DFT (r2SCAN) gives the (0001) surface of Ti3Nb2Al2 (space group R-3m) (6.7 Å film) a computed bandgap of 0.00 eV.
DFT (r2SCAN) gives Ga2 In1 Pd8 (space group Immm) an indium electric field gradient (Vzz) of -2.33 ×10²¹ V/m², an asymmetry parameter η of the In EFG tensor of 0.91, an In quadrupolar coupling constant CQ (absolute value) of 43.6 MHz, a highest In NQR frequency of 6.75 MHz, a gallium electric field gradient (Vzz) of 2.36 ×10²¹ V/m² and an asymmetry parameter η of the Ga EFG tensor of 0.87.
r2SCAN+rVV10 predicts that I8 K1 Pb2 Y1 (space group P2/m) has an avg. Bader vol. (K) of 21.6 Å³, an avg. Bader vol. (Pb) of 27.4 Å³, an avg. Bader vol. (Y) of 16.1 Å³ and an avg. Bader vol. (I) of 53.0 Å³.
DFT (r2SCAN) predicts that Co1 Fe2 (space group P-1) has a m(Co) of 2.02 Bohr magnetons.
r2SCAN+U predicts that an In1 Mn1 O3(10-10) slab (space group P63/mmc) (MnO2-terminated, with In2O2 beneath) has a perpendicular relaxation of the outermost oxygen atoms away from the slab's central plane of -0.08 Å and a perpendicular relaxation of the outermost manganese atoms away from the slab's central plane of -0.27 Å.
DFT (r2SCAN) gives InNbO4 (space group P2/c) a wavenumber of the most intense Raman band of 496 cm⁻¹, an area percentage of the strongest Raman peak of 14, a Raman scattering efficiency of the most intense mode of 170 ×10⁻⁹ per cm per sr, a total Raman efficiency S_tot of 1200 ×10⁻⁹ per cm per sr and a mean ε∞ of 4.84.
r2SCAN+rVV10 gives amorphous Si73Al27 oxynitride with 58% N (remark: a learned potential made the glass) a dens. of 2.94 g/cm3.
r2SCAN+rVV10 gives Au2 Ba2 P1 (space group C2/m) a g(EF) of 0.47 per eV per atom.
DFT (r2SCAN) predicts that C1 Fe2 La2 Si2 (space group C2/m) has a silicon electric field gradient (Vzz) of 3.93 ×10²¹ V/m², an asymmetry parameter η of the Si EFG tensor of 0.69, a carbon electric field gradient (Vzz) of -2.61 ×10²¹ V/m² and an asymmetry parameter η of the C EFG tensor of 0.18.
DFT (r2SCAN) gives ordered LiHf0.5Zr0.5ON (space group P4/mmm) an avg. Bader vol. (Li) of 2.9 Å³, an avg. Bader vol. (Hf) of 10.4 Å³, an avg. Bader vol. (Zr) of 10.3 Å³, an avg. Bader vol. (O) of 14.2 Å³ and an avg. Bader vol. (N) of 14.2 Å³.
r2SCAN+rVV10 gives Na1 S6 Sb2 U1 (space group R3) an effective valence band density of states (300 K) of 4e+20 cm⁻³, an energy offset ΔE to the next same-spin valence band of 0.07 eV and an E_VBM − E_VBM(opposite spin) of 0.03 eV.
hybrid DFT (HSE06) predicts that Mg1 O6 Pm2 Ti1 (space group P21/c) (remark: 4f levels left out) has a computed minimum direct energy gap of 5.12 eV.
r2SCAN+rVV10 gives an antifluorite Rb2S(331) slab (space group Fm-3m) (Rb-terminated, with S beneath) a surface energy γ of 0.30 J/m2.
PET-OMAD-S (machine-learned potential) gives ordered Mg0.125Zn0.875S0.125Se0.875 (space group P3m1) a lowest optical-branch frequency at the BZ center (negative for an imaginary mode) of 23.28 cm⁻¹, an average κL at room temperature of 10.38 W/m-K, a phonon thermal conductivity perpendicular to the c-axis at room temperature of 11.41 W/m-K, a c-axis κ_lat at room temperature of 8.329 W/m-K and an isotropic average of the lattice thermal conductivity tensor at room temperature in the absence of isotopic disorder of 10.80 W/m-K.
DFT (r2SCAN) gives Cd1 Ge2 Tm2 (space group P4/mbm) a mass per unit volume of 9.27 g/cm3, an energy relative to the most stable decomposition products of -21 meV/atom and a N(EF) of 0.27 per eV per atom.
DFT (r2SCAN) gives Ca1 O4 Se1 (space group Cmce) (at 600 K) a median mean free path of heat-carrying phonons of 7.8 nm, a median speed of heat-carrying phonons of 2.9 km s⁻¹ and a τ_median of heat-conducting phonons of 2.5 ps.